At the DFT-HSE06 level, SrPtH₃ (space group C2/c) shows a theoretical minimum direct band gap of 2.38 eV, a theoretical E_g (with SOC) of 2.07 eV and a theoretical min. direct gap (incl. SOC) of 2.23 eV.
According to r2SCAN+U, Mg(VO)₂(PO₄)₂ (space group C2) has a theoretical minimum direct band gap of 2.07 eV.
According to DFT-HSE06, CoCO₃ (space group Cmcm) has a theoretical minimum direct band gap of 4.71 eV.
At the DFT-HSE06 level, LiUIBr₄ (space group C2/m) shows a theoretical minimum direct band gap of 2.76 eV.